Computed values

- ZrS2 (space group P21/m): MS0 volume of the conventional unit cell (6 atoms) 124.6 Å³, volume per atom 20.77 Å³
- NbRuAl2 (space group I-4m2): GGA-PBE volume of the conventional unit cell 122.8 Å³, number of formula units Z 2, volume per atom 15.35 Å³
- Te2Th (space group P-3m1): r2SCAN+rVV10 volume of the conventional unit cell 120.1 Å³, number of atoms in the cell 3
- CaCuMg (space group I4mm): DFT-LDA volume of the conventional unit cell 124.1 Å³, number of atoms in the cell 6
- ZrV4N5 (space group R-3m): GFN1-xTB (tight binding) (remark: doubtful: it relaxed to a cell whose proportions differ from the given one's by over 8%) volume of the conventional unit cell (hexagonal axes, 30 atoms) 260.2 Å³
- NaVCl3 (space group Pnma): r2SCAN+U volume of the conventional unit cell (Z = 4) 424.6 Å³
- MgHgS2 (space group Pmc21): HSE volume of the conventional unit cell 194.2 Å³, number of atoms in the cell 8, volume per atom 24.27 Å³
- Ga3InP4 (space group Cm): GGA-PBEsol volume of the conventional unit cell 341.2 Å³, number of formula units Z 2
- AgMg4Pd2Rh (space group R-3m): WC volume of the conventional unit cell (hexagonal axes, Z = 3) 380.9 Å³
- Ag3B2GaO12Zn6 (space group I222): r²SCAN volume of the conventional unit cell (Z = 2) 534.7 Å³, volume per atom 11.14 Å³
- Li2PdTl (space group F-43m): r²SCAN volume of the conventional unit cell 265.9 Å³, number of atoms in the cell 16
- Cu2GeSe4Zn (space group I-4): r²SCAN volume of the conventional unit cell (Z = 2) 349.1 Å³
- Sr2PbGe2 (space group Cmmm): r²SCAN volume of the conventional unit cell 290.6 Å³, number of atoms in the cell 10, volume per atom 29.06 Å³
- O6SiSnZn2 (space group R3): GGA-PBEsol volume of the conventional unit cell (hexagonal axes) 296.1 Å³, number of formula units Z 3
- Cu2GeHgS2Te2 (space group C2): HSE volume of the conventional unit cell (Z = 2) 386.5 Å³, volume per atom 24.16 Å³
- AlPtSe4 (space group P2/m): r2SCAN+rVV10 volume of the conventional unit cell (6 atoms) 130.4 Å³
- Al5Nb2Zr (space group I4/mmm): r²SCAN volume of the conventional unit cell (Z = 2) 271.0 Å³
- Al4Au2SiY (space group P4/nmm): r²SCAN volume of the conventional unit cell 294.7 Å³, number of formula units Z 2
- HPbRb2Sb (space group P21/m): r2SCAN+rVV10 volume of the conventional unit cell (Z = 2) 387.0 Å³
- BiNi2O6Ti (space group P21): r2SCAN+U+rVV10 volume of the conventional unit cell (40 atoms) 471.2 Å³
- Li2AuH5 (space group I4mm): MS2 volume of the conventional unit cell (16 atoms) 152.8 Å³
- InNb6Pb (space group Pm-3): PET-OMAD-S (machine-learned potential) volume of the conventional unit cell 147.8 Å³, number of formula units Z 1
- SrPbHf2O6 (space group P4/mmm): optB88-vdW volume of the conventional unit cell (Z = 1) 142.8 Å³
- K3SbS3 (space group P213): r2SCAN+rVV10 volume of the conventional unit cell (Z = 4) 826.8 Å³
- Zr3NbO8 (space group R-3m): SevenNet-0 (machine-learned potential) volume of the conventional unit cell (hexagonal axes, 36 atoms) 403.2 Å³
- AlInO6ScY (space group R3): SevenNet-0 (machine-learned potential) volume of the conventional unit cell (hexagonal axes) 396.0 Å³, number of formula units Z 3
- MoV11 (space group Immm): GGA-PBEsol volume of the conventional unit cell 315.1 Å³, number of atoms in the cell 24
- V2Mo13 (space group P-1): r²SCAN volume of the conventional unit cell 229.7 Å³, number of atoms in the cell 15
- MoRu3Si2 (space group P4/mmm): r2SCAN+rVV10 volume of the conventional unit cell (Z = 1) 78.19 Å³
- C6H11NO5 (space group P1): PET-OMAD-S+D3(BJ) (machine-learned potential) volume of the conventional unit cell 179.4 Å³, number of atoms in the cell 23, volume per atom 7.798 Å³
- Cr3GeNa3O8 (space group P2/m): GGA-PBEsol volume of the conventional unit cell 160.1 Å³, number of atoms in the cell 15
- Mn2Pd5Sb (space group Pbam): r²SCAN volume of the conventional unit cell 252.3 Å³, number of formula units Z 2